DFT results

## tetragonal SrPtAs in I41md
DFT-r2SCAN results
formation energy from the elements: -1.16 eV/atom

## orthorhombic Pd6Au5Sn in Immm
DFT-r2SCAN results
real part ε1 of the complex permittivity for 633 nm light: -9.0
ε″(633 nm): 17